Computed values

Q: What does PBEsol give for a (210) slab of Hg2Sb2O7 pyrochlore?
A: The surface energy is 1.33 J/m2.

Q: What does r2SCAN give for Y3GaOS (P21/m)?
A: The field gradient Vzz (Ga) is -7.48 ×10²¹ V/m², the field gradient's asymmetry (Ga) is 0.63, the quadrupole coupling size (Ga) is 30.9 MHz, the highest NQR line (Ga) is 16.5 MHz, the field gradient Vzz (O) is 0.44 ×10²¹ V/m² and the field gradient's asymmetry (O) is 0.25.

Q: What does HISS give for SnIn2S2Te2 (R3m)?
A: The theoretical band gap is 0.00 eV.

Q: What does r2SCAN+rVV10 give for an YSi2(101) (I41/amd)/Bi2Te3(0001) (R-3m) junction?
A: The shortest distance across is 2.95 Å.

Q: What does r2SCAN give for PdCu3N (Pm-3m)?
A: The plasma frequency is 1.22 eV, the rms Fermi velocity is 3.52 ×10⁵ m/s and the resistivity times mean free path is 130 ×10⁻¹⁶ Ω m².

Task: estimate the HSE06 result for CoAu2AlO4 (P2/m).
Answer: theoretical band gap 1.33 eV

Q: What does r2SCAN give for Sr3Ga3SbSi2O14 (P321)?
A: The mean phonon frequency (Sr) is 132 cm-1, the mean phonon frequency (Ga) is 252 cm-1, the mean phonon frequency (Sb) is 246 cm-1, the mean phonon frequency (Si) is 589 cm-1 and the mean phonon frequency (O) is 476 cm-1.

Q: What does r2SCAN + SOC give for ZnP2 (Pna21)?
A: The undoped Seebeck coefficient (900 K) is -88 μV/K.

Task: estimate the r2SCAN with HSE06 band edges result for a substitutional O impurity at the P site (OP) in Ag2Cd3P10 (R3m) (site 9b at 0.18 0.82 0.24) (remark: further charges may be stable).
Answer: zero phonon line (hole capture at charge -1) 0.81 eV, relaxation energy (hole capture at charge -1) 0.25 eV, mean phonon energy (hole capture at charge -1) 24 meV, lower bound on the Huang Rhys factor (hole capture at charge -1) 10.3, classical barrier to nonradiative capture (hole capture at charge -1) 0.33 eV and emission peak if radiative (hole capture at charge -1) 0.57 eV

Q: What does rVV10 give for an isolated sheet of GeI2 (R-3m) (1 layer)?
A: The cleavage energy is 0.28 J/m2.

Q: What does HSE06 give for Cd5BeS3Te3 (Cm)?
A: The theoretical band gap is 1.66 eV.

Task: estimate the r2SCAN result for Y3Pd2Sn4 (C2/m).
Answer: states at the Fermi level 0.57 per eV per atom

Q: What does HSE06 give for CdLa2VO6 (R-3)?
A: The energy of formation is -2.79 eV/atom.

Task: estimate the rVV10 result for ordered TiPtS1.5Se2.5 (Pm) (+2.25% uniaxial strain along [001], other dimensions held).
Answer: density of states within about 0.4 eV of the Fermi level 0.298 states/eV per atom, energy relative to the unstrained cell 1.034 meV/atom and uniaxial stress, positive in tension 0.703 GPa

Q: What does r2SCAN give for Ti3Fe3N (Fd-3m)?
A: The bulk modulus is 174 GPa.

Q: What does r2SCAN give for ordered Sr0.8Ca0.2Te (R-3m)?
A: The volume is 36.7 Å³/atom.

Q: What does PBEsol give for HfAlN (P4/nmm)?
A: The density of states within about 0.2 eV of the Fermi level is 0.307 states/eV per atom, the shear modulus (Hill average) is 91.87 GPa, the Young's modulus (Hill average) is 225.9 GPa, the elastic constant C11 is 336.1 GPa, the elastic constant C12 is 151.5 GPa and the elastic constant C13 is 74.62 GPa.

Q: What does WC give for Sr3TaN3 (Cmcm) (remark: doubtful: it includes the strain energy of another functional's geometry)?
A: The energy of formation is -0.98 eV/atom.

Q: What does r2SCAN give for a configurationally random alloy of Hf2.25Nb0.75Si2 (P4/mbm)?
A: The mixing energy is -19.4 meV/atom, the interaction parameter is -0.172 eV per shared site, the density is 10.1 g/cm³ and the volume above Vegard's law is -0.4 %.

Q: What does r2SCAN give for Na8GeO6 (P63cm)?
A: The nearest neighbours (Ge–O) is 1.77 Å and the nearest neighbours (Na–O) is 2.28 Å.

Q: What does r2SCAN give for MgPdAuSn (F-43m)?
A: The absorption of a small sphere in water (400 to 700 nm) is 14 μm²/μm³ and the absorption of a small sphere in water (700 to 1350 nm) is 6.6 μm²/μm³.

Q: What does r2SCAN give for Ca4ZnAl3 (Pmm2)?
A: The states at the Fermi level per eV per atom of its element (Ca 3d) is 0.42, the states at the Fermi level per eV per atom of its element (Zn 3d) is 0.006 and the states at the Fermi level per eV per atom of its element (Al 3p) is 0.48.

Q: What does r2SCAN give for Mg2MnNi2 (Immm)?
A: The states at the Fermi level per eV per atom of its element (Mn 3d) is 0.37 and the states at the Fermi level per eV per atom of its element (Ni 3d) is 0.38.

Q: What does r2SCAN give for Ba5AsP7 (Cm)?
A: The lowest optical phonon at the zone centre (negative if imaginary) is 28.36 cm⁻¹.